SiPd2 (I4/mmm) / PBEsol+DMFT / highest long-lived on-site d-electron moment in the paramagnetic (PM) phase 0.000 μB / maximum short-time (τ = 0) d-shell moment 0.716 μB / mass enhancement m*/m 1.019
CaAg2CuF8 (I-4) / PBEsol+DMFT / highest long-lived on-site d-electron moment in the paramagnetic (PM) phase 0.979 μB / maximum short-time (τ = 0) d-shell moment 0.995 μB